First-principles data

orthorhombic TaRuS4 in Pmn21 / r2SCAN+rVV10 / ω_p 0.88 eV / Fermi-surface rms average of v_F 1.88 ×10⁵ m/s / product of resistivity and mean free path 132 ×10⁻¹⁶ Ω m² / lowest plasma frequency ω_p 0.54 eV / maximum Drude plasma frequency 1.23 eV / ρ_0λ along the best axis 75.7 ×10⁻¹⁶ Ω m²
Sc5Ru4Rh in P4/mmm / DFT (r2SCAN) / ω_p 6.27 eV / Fermi-surface rms average of v_F 6.45 ×10⁵ m/s / product of resistivity and mean free path 8.80 ×10⁻¹⁶ Ω m² / lowest plasma frequency ω_p 5.66 eV / maximum Drude plasma frequency 6.56 eV / ρ_0λ along the best axis 8.00 ×10⁻¹⁶ Ω m²
monoclinic ZrTi2Pd8 in C2/m / DFT (r2SCAN) / ω_p 2.85 eV / Fermi-surface rms average of v_F 2.90 ×10⁵ m/s / product of resistivity and mean free path 19.5 ×10⁻¹⁶ Ω m² / lowest plasma frequency ω_p 2.62 eV / maximum Drude plasma frequency 2.98 eV / ρ_0λ along the best axis 17.1 ×10⁻¹⁶ Ω m²
tetragonal Ta2Ni9Zn in P4/mmm / DFT (r2SCAN) / ω_p 2.24 eV / Fermi-surface rms average of v_F 4.75 ×10⁵ m/s / product of resistivity and mean free path 51.2 ×10⁻¹⁶ Ω m² / lowest plasma frequency ω_p 1.72 eV / maximum Drude plasma frequency 2.45 eV / ρ_0λ along the best axis 44.0 ×10⁻¹⁶ Ω m²
ScPd2Cu in Fm-3m / DFT (r2SCAN) / ω_p 5.78 eV / Fermi-surface rms average of v_F 5.68 ×10⁵ m/s / product of resistivity and mean free path 8.81 ×10⁻¹⁶ Ω m²
Sr3Rh4Si4 in I-43m / DFT (r2SCAN) / ω_p 2.14 eV / Fermi-surface rms average of v_F 2.92 ×10⁵ m/s / product of resistivity and mean free path 34.4 ×10⁻¹⁶ Ω m²
monoclinic Sc6PS5 in C2/m / DFT (r2SCAN) / ω_p 4.24 eV / Fermi-surface rms average of v_F 5.35 ×10⁵ m/s / product of resistivity and mean free path 15.6 ×10⁻¹⁶ Ω m² / lowest plasma frequency ω_p 3.64 eV / maximum Drude plasma frequency 4.62 eV / ρ_0λ along the best axis 13.5 ×10⁻¹⁶ Ω m²
hexagonal La2Pd2GeBi in P-6m2 / DFT (r2SCAN) / ω_p 3.02 eV / Fermi-surface rms average of v_F 3.84 ×10⁵ m/s / product of resistivity and mean free path 25.2 ×10⁻¹⁶ Ω m² / lowest plasma frequency ω_p 1.34 eV / maximum Drude plasma frequency 3.58 eV / ρ_0λ along the best axis 19.4 ×10⁻¹⁶ Ω m²
tetragonal CaFe4Sn6 in I-42m / DFT (r2SCAN) / ω_p 1.64 eV / Fermi-surface rms average of v_F 2.04 ×10⁵ m/s / product of resistivity and mean free path 40.7 ×10⁻¹⁶ Ω m² / lowest plasma frequency ω_p 1.09 eV / maximum Drude plasma frequency 1.85 eV / ρ_0λ along the best axis 32.7 ×10⁻¹⁶ Ω m²
orthorhombic Sc6Ni5Ga in Cmmm / DFT (r2SCAN) / ω_p 5.01 eV / Fermi-surface rms average of v_F 4.72 ×10⁵ m/s / product of resistivity and mean free path 9.63 ×10⁻¹⁶ Ω m² / lowest plasma frequency ω_p 4.71 eV / maximum Drude plasma frequency 5.18 eV / ρ_0λ along the best axis 8.95 ×10⁻¹⁶ Ω m²
rhombohedral Zn6Ga12Al in R-3 / DFT (r2SCAN) / ω_p 5.94 eV / Fermi-surface rms average of v_F 8.94 ×10⁵ m/s / product of resistivity and mean free path 13.1 ×10⁻¹⁶ Ω m² / lowest plasma frequency ω_p 5.93 eV / maximum Drude plasma frequency 5.97 eV / ρ_0λ along the best axis 13.1 ×10⁻¹⁶ Ω m²
cubic YScNiCu in F-43m / DFT (r2SCAN) / ω_p 5.30 eV / Fermi-surface rms average of v_F 5.19 ×10⁵ m/s / product of resistivity and mean free path 9.41 ×10⁻¹⁶ Ω m²
monoclinic V3CrRh in C2/m / DFT (r2SCAN) / ω_p 3.32 eV / Fermi-surface rms average of v_F 2.57 ×10⁵ m/s / product of resistivity and mean free path 12.9 ×10⁻¹⁶ Ω m² / lowest plasma frequency ω_p 3.01 eV / maximum Drude plasma frequency 3.55 eV / ρ_0λ along the best axis 11.2 ×10⁻¹⁶ Ω m²
tetragonal ordered Ta5Se0.5S1.5 in P4mm / r2SCAN+rVV10 / ω_p 3.30 eV / Fermi-surface rms average of v_F 4.10 ×10⁵ m/s / product of resistivity and mean free path 21.1 ×10⁻¹⁶ Ω m² / lowest plasma frequency ω_p 2.15 eV / maximum Drude plasma frequency 3.74 eV / ρ_0λ along the best axis 16.3 ×10⁻¹⁶ Ω m²
rhombohedral ScCu9Ga2 in R-3m / DFT (r2SCAN) / ω_p 5.05 eV / Fermi-surface rms average of v_F 5.31 ×10⁵ m/s / product of resistivity and mean free path 11.3 ×10⁻¹⁶ Ω m² / lowest plasma frequency ω_p 4.80 eV / maximum Drude plasma frequency 5.51 eV / ρ_0λ along the best axis 9.44 ×10⁻¹⁶ Ω m²
orthorhombic VNiRuIr in Pmmm / DFT (r2SCAN) / ω_p 5.37 eV / Fermi-surface rms average of v_F 5.21 ×10⁵ m/s / product of resistivity and mean free path 9.65 ×10⁻¹⁶ Ω m² / lowest plasma frequency ω_p 4.72 eV / maximum Drude plasma frequency 5.94 eV / ρ_0λ along the best axis 7.93 ×10⁻¹⁶ Ω m²